Computed values

At the r²SCAN with HSE06's shift level, amorphous Hf95Al5 oxynitride with 48% N (remark: a learned potential made the glass) shows a computed Tauc optical gap of 3.363 eV and an optical constant n at 633 nm of 2.448.